Calculated properties

compound  space group  method  remark  result
CFe2Ge2LaZr  Cm  r²SCAN  -  cell volume 234.9 Å³; number of atoms in the cell 14
Re2RuPtSi2  Pmn21  SevenNet-0 (machine-learned potential)  -  cell volume (Z = 2) 169.5 Å³
As2MgO6  P63/mcm  r²SCAN  -  cell volume 185.4 Å³; number of formula units Z 2
Ir-Cd compound IrCd2  Fm-3m  r²SCAN  -  cell volume 254.7 Å³; number of formula units Z 4; volume per atom 21.23 Å³
MnAlO3 (manganese aluminum oxide)  R-3  SevenNet-0 (machine-learned potential)  not the ground state  cell volume (hexagonal axes) 293.7 Å³; number of formula units Z 6; volume per atom 9.790 Å³
Mn-Au compound MnAu  Pm-3m  PBEsol  not the ground state  cell volume (Z = 1) 31.78 Å³; volume per atom 15.89 Å³
RhNiSi2 (rhodium nickel silicide)  P4mm  r²SCAN  -  cell volume 49.58 Å³; number of formula units Z 1
CaO3 (calcium oxide)  Aea2  r²SCAN  -  cell volume 194.2 Å³; number of formula units Z 4
rhombohedral chromium(III) chloride  -  rev-vdW-DF2  -  cell volume (hexagonal axes, Z = 6) 523.9 Å³
RbBaSb (rubidium barium antimonide)  P63/mmc  PET-OMat-S (machine-learned potential)  -  cell volume 256.5 Å³; number of atoms in the cell 6
InGa3Se4  P3m1  PBE+D3(BJ)  -  cell volume 204.3 Å³; number of atoms in the cell 8
C4H4O2  P21  r2SCAN+rVV10  -  cell volume 191.4 Å³; number of atoms in the cell 20
MgCd2Zn2Te5 (magnesium cadmium zinc telluride)  Imm2  PET-OMAD-S (machine-learned potential)  -  cell volume 629.6 Å³; number of formula units Z 2
ordered ZnS0.2Se0.6Te0.2  Imm2  r²SCAN  -  cell volume 463.3 Å³; number of atoms in the cell 20
Cs2BeCoO4  F-43m  r²SCAN  -  cell volume (Z = 4) 507.5 Å³; volume per atom 15.86 Å³
Na2CoIrO4 (sodium cobalt iridium oxide)  Imma  r²SCAN  -  cell volume 323.2 Å³; number of atoms in the cell 32
lithium hexachloroniobate  R-3  r2SCAN+rVV10  -  cell volume (hexagonal axes) 550.3 Å³; number of atoms in the cell 24
ferroelectric LiNbO3  R3c  r2SCAN+rVV10  -  cell volume (hexagonal axes, 30 atoms) 313.8 Å³
PdNiGe2 (palladium nickel germanide)  P21/m  PBE  -  cell volume (8 atoms) 123.2 Å³
BiSbSTe2  C2/m  r2SCAN+D3(BJ)  -  cell volume (20 atoms) 623.9 Å³
Zr2CoH5 (zirconium cobalt hydride)  I4/m  r²SCAN  -  cell volume 272.0 Å³; number of atoms in the cell 32
GeMg4S2Se3  Cm  PET-OMAD-S (machine-learned potential)  -  cell volume 388.9 Å³; number of formula units Z 2
ScIn2GaN4 (scandium indium gallium nitride)  Cmmm  PBE  -  cell volume 384.3 Å³; number of formula units Z 4
magnesium oxide  -  LDA  -  cell volume (Z = 4) 72.19 Å³